Calculated properties

Fe10Si6B in No. 162 was studied in r2SCAN, where its magnetic moment per formula unit equals 17.21 μB. Fe4Pt5Cu in P4/mmm was studied in r2SCAN, where its magnetic moment per formula unit equals 14.49 μB. Fe4Ni5Pt in No. 38 was studied in HSE06 (remark: another spin order may be lower), where its magnetic moment per formula unit equals 16.27 μB. Within r2SCAN, LiSrCuCl5F in No. 1 (remark: another spin order may be lower) is found to have a magnetic moment per formula unit of 2.00 μB.